Task: estimate the r²SCAN+rVV10 result for KZr2Te6 in Amm2, no. 38.
Answer: smallest tellurium–tellurium separation d_min 2.91 Å, nearest-neighbour bond length d(Zr–Te) 2.95 Å and nearest-neighbour bond length d(K–Te) 3.55 Å

Task: estimate the r²SCAN+U result for Cs4UGe8O20 in P21/c, no. 14.
Answer: nearest-neighbour bond length d(Ge–O) 1.72 Å, nearest-neighbour bond length d(U–O) 2.20 Å and nearest-neighbour bond length d(Cs–O) 3.03 Å

Task: estimate the r2SCAN meta-GGA result for Ca3PdAl3Ge2 in P-62m, no. 189.
Answer: nearest-neighbour bond length d(Pd–Al) 2.72 Å, nearest-neighbour bond length d(Al–Ge) 2.74 Å and nearest-neighbour bond length d(Ca–Pd) 2.95 Å

Q: What does r2SCAN meta-GGA give for Ni3Rh7 in C2/m, no. 12?
A: The nearest-neighbour bond length d(Ni–Rh) is 2.60 Å and the smallest rhodium–rhodium separation d_min is 2.62 Å.

Q: What does r²SCAN+rVV10 give for BiCuSe2 in Pnma, no. 62?
A: The nearest-neighbour bond length d(Cu–Se) is 2.38 Å and the nearest-neighbour bond length d(Bi–Se) is 2.70 Å.

Task: estimate the r²SCAN+rVV10 result for Ba5As2O2 in Ima2.
Answer: nearest-neighbour bond length d(Ba–O) 2.50 Å and nearest-neighbour bond length d(Ba–As) 3.24 Å

Q: What does r2SCAN meta-GGA give for Ti5CrFe4 in P4/mmm, no. 123?
A: The nearest-neighbour bond length d(Ti–Fe) is 2.54 Å and the nearest-neighbour bond length d(Ti–Cr) is 2.63 Å.

Task: estimate the r2SCAN meta-GGA result for VCr2Ir3 in Cmmm, no. 65.
Answer: nearest-neighbour bond length d(Cr–Ir) 2.64 Å and nearest-neighbour bond length d(V–Ir) 2.64 Å

Task: estimate the r²SCAN+rVV10 result for Ga2HfF6 in P42/mnm, no. 136.
Answer: nearest-neighbour bond length d(Hf–F) 1.99 Å and nearest-neighbour bond length d(Ga–F) 2.24 Å

Q: What does r2SCAN meta-GGA give for FrZnH3 in P21/c, no. 14?
A: The nearest-neighbour bond length d(Zn–H) is 1.60 Å and the nearest-neighbour bond length d(Fr–H) is 3.18 Å.

Q: What does r2SCAN meta-GGA give for Ta5VFe4 in P4/mmm, no. 123?
A: The nearest-neighbour bond length d(Ta–Fe) is 2.65 Å and the nearest-neighbour bond length d(Ta–V) is 2.72 Å.

Task: estimate the r2SCAN meta-GGA result for Ta3GeN in Cmcm, no. 63.
Answer: nearest-neighbour bond length d(Ta–N) 2.11 Å and nearest-neighbour bond length d(Ta–Ge) 2.63 Å

Task: estimate the r2SCAN meta-GGA result for Sr2MgRh4P3 in P-4m2, no. 115.
Answer: nearest-neighbour bond length d(Rh–P) 2.32 Å, nearest-neighbour bond length d(Mg–Rh) 2.54 Å and nearest-neighbour bond length d(Sr–Rh) 3.10 Å

Task: estimate the r²SCAN+rVV10 result for LaBr2Cl in P21/m.
Answer: nearest-neighbour bond length d(La–Cl) 2.94 Å and nearest-neighbour bond length d(La–Br) 3.10 Å

Q: What does r2SCAN meta-GGA give for BiPtSe in P3m1?
A: The nearest-neighbour bond length d(Pt–Se) is 2.59 Å and the nearest-neighbour bond length d(Bi–Pt) is 2.74 Å.

Q: What does r2SCAN meta-GGA give for Ba5Rh2Au2 in Cmce?
A: The smallest rhodium–rhodium separation d_min is 2.72 Å, the nearest-neighbour bond length d(Ba–Rh) is 3.19 Å and the nearest-neighbour bond length d(Ba–Au) is 3.38 Å.

Task: estimate the r2SCAN meta-GGA result for Na2PbNpF8 in Pmmm.
Answer: nearest-neighbour bond length d(Np–F) 2.21 Å, nearest-neighbour bond length d(Na–F) 2.31 Å and nearest-neighbour bond length d(Pb–F) 2.45 Å

Task: estimate the r2SCAN meta-GGA result for UOsGa5 in P4/mmm, no. 123.
Answer: nearest-neighbour bond length d(Os–Ga) 2.55 Å, smallest gallium–gallium separation d_min 2.64 Å and nearest-neighbour bond length d(U–Ga) 2.98 Å

Q: What does r2SCAN meta-GGA give for Sr2MgAu4Ge3 in P-4m2, no. 115?
A: The nearest-neighbour bond length d(Au–Ge) is 2.55 Å, the nearest-neighbour bond length d(Mg–Au) is 2.68 Å and the nearest-neighbour bond length d(Sr–Ge) is 3.36 Å.

Q: What does r2SCAN meta-GGA give for Hf4PtCu in Cmmm, no. 65?
A: The nearest-neighbour bond length d(Hf–Cu) is 2.85 Å and the nearest-neighbour bond length d(Hf–Pt) is 2.85 Å.

Q: What does r2SCAN meta-GGA give for Zr6Ir7Ga16 in Fm-3m, no. 225?
A: The nearest-neighbour bond length d(Ir–Ga) is 2.53 Å and the nearest-neighbour bond length d(Zr–Ga) is 2.75 Å.

Q: What does r2SCAN meta-GGA give for Mg3Rh8B6 in Fmmm, no. 69?
A: The nearest-neighbour bond length d(Rh–B) is 2.07 Å, the nearest-neighbour bond length d(Mg–B) is 2.86 Å and the smallest magnesium–magnesium separation d_min is 2.96 Å.

Task: estimate the r2SCAN meta-GGA result for BaSrPt2Ga2 in P-3m1, no. 164.
Answer: nearest-neighbour bond length d(Pt–Ga) 2.51 Å, nearest-neighbour bond length d(Sr–Pt) 3.34 Å and nearest-neighbour bond length d(Ba–Ga) 3.50 Å

Task: estimate the r2SCAN meta-GGA result for NaCuCrS3 in P21/m, no. 11.
Answer: nearest-neighbour bond length d(Cu–S) 2.22 Å, nearest-neighbour bond length d(Cr–S) 2.40 Å and nearest-neighbour bond length d(Na–S) 2.87 Å

Q: What does r²SCAN+rVV10 give for Y3GaTe6 in Cmc21?
A: The nearest-neighbour bond length d(Ga–Te) is 2.61 Å and the nearest-neighbour bond length d(Y–Te) is 3.02 Å.

Q: What does r2SCAN meta-GGA give for Ba3SrTa2O9 in P-3m1, no. 164?
A: The nearest-neighbour bond length d(Ta–O) is 1.90 Å, the nearest-neighbour bond length d(Sr–O) is 2.38 Å and the nearest-neighbour bond length d(Ba–O) is 2.92 Å.

Task: estimate the r²SCAN+U+rVV10 result for Fr2FeCl6 in Fm-3m.
Answer: nearest-neighbour bond length d(Fe–Cl) 2.35 Å and nearest-neighbour bond length d(Fr–Cl) 3.62 Å

Task: estimate the r²SCAN+rVV10 result for CsZnCrSe3 in P21/m.
Answer: nearest-neighbour bond length d(Zn–Se) 2.38 Å, nearest-neighbour bond length d(Cr–Se) 2.49 Å and nearest-neighbour bond length d(Cs–Se) 3.53 Å

Q: What does r²SCAN+U give for PbScPuO6 in P-31c, no. 163?
A: The nearest-neighbour bond length d(Pu–O) is 2.00 Å, the nearest-neighbour bond length d(Sc–O) is 2.11 Å and the nearest-neighbour bond length d(Pb–O) is 2.54 Å.

Q: What does r²SCAN+U+rVV10 give for cupric tetrafluoroborate (Cu(BF4)2) in C2/m, no. 12?
A: The nearest-neighbour bond length d(B–F) is 1.34 Å and the nearest-neighbour bond length d(Cu–F) is 1.89 Å.

Task: estimate the r2SCAN meta-GGA result for ScZrCu4Al2 in P4/mmm.
Answer: nearest-neighbour bond length d(Cu–Al) 2.66 Å, nearest-neighbour bond length d(Sc–Cu) 2.66 Å and nearest-neighbour bond length d(Zr–Cu) 2.69 Å

Q: What does r²SCAN+rVV10 give for Gd3Au3Sb4 in I-43d, no. 220?
A: The nearest-neighbour bond length d(Au–Sb) is 2.79 Å and the nearest-neighbour bond length d(Gd–Au) is 3.03 Å.